DFT results

Calculations on tetragonal MgGeP2(101) on a tetragonal AgAlS2(101) substrate, coincidence cell 2 with r²SCAN+rVV10 (remark: this method missed its lab check) yield a hole barrier from MgGeP2 into AgAlS2 of 0.19 eV and an electron barrier from AgAlS2 into MgGeP2 of -0.65 eV.

With r²SCAN+rVV10, we obtain for tetragonal LaRhSb in I4_1md an average QTAIM atomic volume of La of 22.3 Å³, an average QTAIM atomic volume of Rh of 24.4 Å³ and an average QTAIM atomic volume of Sb of 27.9 Å³.